Computed values

DFT (r2SCAN) predicts that LiZnAsO4 (Imma) has an average volume per atom of 10.3 Å^3/atom.
DFT (r2SCAN) gives Na3WN3 (Cc) a G of 30.9 GPa, an elastic modulus of 78.7 GPa, a Poisson's coefficient ν of 0.27, a density ρ of 4.60 g/cm³, a bulk modulus of 57.6 GPa and a universal elastic anisotropy (AU) of 0.54.
r2SCAN with HSE06 band edges gives crystalline Hf3AlN4/ZrO2, interfacial oxygen 4.5 nm⁻² (remark: a learned potential made the glass; doubtful) a Schottky barrier Φp of 4.195 eV.
AM05 gives AgSb3S6 (C2/m) a calculated electronic band gap of 0.00 eV.
hybrid DFT (HSE06) predicts that CrNiSb2 (P-3m1) has a calculated electronic band gap of 0.00 eV.
hybrid DFT (HSE06) gives Na2ScAsSe2S2 (P2/m) an average volume per atom of 21.6 Å^3/atom.
r2SCAN+U predicts that MnPtF6 (R-3) has a bulk/shear modulus ratio of 1.39, a longitudinal sound velocity of 3.18 km s⁻¹, a vt of 1.93 km s⁻¹, a Debye-averaged speed of sound of 2.13 km s⁻¹, a TD of 268 K and a minimum lattice thermal conductivity of 0.70 W m⁻¹ K⁻¹.
r2SCAN with HSE06 band edges gives the YB2/SiGe (110) interface (remark: this method failed its lab check) a Schottky barrier Φn of 0.79 eV and a Schottky barrier Φp of 0.24 eV.
DFT (r2SCAN) predicts that Sc3Rh3Ge2As (P-62m) has a volume-normalized absorption cross section of a small nanosphere in water (400–700 nm) of 13 μm²/μm³ and a volume-normalized absorption cross section of a small nanosphere in water (700–1350 nm) of 5.7 μm²/μm³.
hybrid DFT (HSE06) gives a Sc-for-Hf substitution adjacent to a W-for-Hf substitution in ordered Hf0.5Zr0.5O2 (Pc) (an ordered alloy) (remark: some electrons of Sc_Hf–W_Hf(-4) may be the host's own) a total magnetisation (charge state -4) of 1 μ_B.
r2SCAN+rVV10 predicts that ordered Sb2Te2.5Se0.5 (R-3m) has a ΔHf of -0.16 eV/atom.
DFT (PBEsol) predicts that Fe4N (tetrairon mononitride) (P312) has a maximum on-site magnetic moment of 1.95 μ_B, a saturation magnetization of 1.80 T, an absolute DOS spin polarization at EF of 27 % and an E(lowest non-FM order) − E(FM) of 45 meV per magnetic atom. In the lab, Fe4N (Pm-3m) shows an ordered moment of 2 μB (for Fe, face-centre site next to N, approximate) and a saturation magnetisation of 1.74 T (298 K).
r2SCAN+U gives Rb2NaPuBr6 (P21/c) a ΔHf of -1.99 eV/atom.
r2SCAN+rVV10 predicts that Pb3TeSe2 (C2/c) has a Vzz(Te) of -3.28 ×10²¹ V/m² and a ηQ(Te) of 0.35.
r2SCAN+rVV10 gives ordered Mg0.4Cd0.2Zn0.4Te (I-4m2) a magnesium phonon band centre of 233 cm^-1, a cadmium phonon band centre of 99 cm^-1, a zinc phonon band centre of 131 cm^-1 and a tellurium phonon band centre of 105 cm^-1.
DFT (r2SCAN) predicts that ordered Nb3W0.5Mo0.5 (Amm2) has a density of states at the Fermi level of 1.03 per eV per atom.
DFT (PBEsol) predicts that HfPb2GeO8 (Cmmm) has a ΔHf of -1.68 eV/atom.
DFT (r2SCAN) gives CoIr3 (P63/mmc) a calculated band gap in the presence of spin-orbit coupling of 0.00 eV.
DFT (r2SCAN) predicts that Ra3Sc2AmO9 (P-3m1) has a saturation magnetization of 0.15 T.
DFT (PBEsol) gives Gd3TiO (P-4m2) (remark: doubtful) a density ρ of 8.309 g/cm³, a mean distance to the closest neighbouring atom of 2.567 Å, a unit-cell edge length a of 4.758 Å, a unit-cell parameter c of 4.729 Å and a mean distance between the titanium site and the 12 closest atoms of 3.357 Å.
r2SCAN with HSE06 band edges predicts that the K/α-Ga2O3 (11-20) interface (remark: this method failed its lab check) has a Schottky barrier Φn of 1.96 eV and a Schottky barrier Φp of 2.66 eV.
DFT (PBEsol) predicts that TiNb4C4 (I4/m) has an average volume per atom of 12.0 Å^3/atom.
HSE06 + SOC gives mobile electrons in B1 rubidium fluoride an absolute Seebeck coefficient S(T = 900 K) at doping level N = 1e+18 cm⁻³ of -541 uV/K, an absolute Seebeck coefficient S(T = 900 K) at doping level N = 1e+19 cm⁻³ of -344 uV/K and an absolute Seebeck coefficient S(T = 900 K) at doping level N = 1e+20 cm⁻³ of -161 uV/K.
PET-OMAD-S (machine-learned potential) gives a neutral Ga-on-As antisite defect in Ga4N3As (Pm) (32-atom cell, from the pure elements) an E_f of 0.51 eV.